PBEsol predicts that the neutral Sb vacancy in ordered InP0.6Sb0.4 (No. 5) (30-atom supercell) has a calculated widest gap near the Fermi level of 0.335 eV and a calculated gap between filled and empty levels of 0.000 eV.
r²SCAN+rVV10 predicts that C30H30N4O8 (No. 2) has a hole mass (at 3° from a) of 34 m_e.